DFT results

Formula; Method; Remark; Calculated energy gap of the insulator [eV]
amorphous B0.7Dy0.3O1.5 on Si; dielectric-dependent PBE0; "a learned potential made the glass; this method failed its lab check; 4f levels left out"; 8.078
film of a-Ti₀.₈Ta₀.₂O₂.₁ on GaN; dielectric-dependent PBE0; a learned potential made the glass; 4.865
film of a-Sr₀.₆Ti₀.₄O₁.₄ on GaN; dielectric-dependent PBE0; a learned potential made the glass; 5.837
amorphous Sc2O3 on monolayer WSe2; dielectric-dependent PBE0; "a learned potential made the glass; this method failed its lab check"; 5.777
film of a-Nb₀.₉Hf₀.₁O₂.₄₅ on monolayer WS₂; dielectric-dependent PBE0; "a learned potential made the glass; this method failed its lab check"; 5.354
film of a-Al₀.₆Sc₀.₄O₁.₅ on GaN; dielectric-dependent PBE0; a learned potential made the glass; 6.516
film of a-Ga₂O₃ on monolayer MoS₂; dielectric-dependent PBE0; "a learned potential made the glass; this method failed its lab check"; 4.686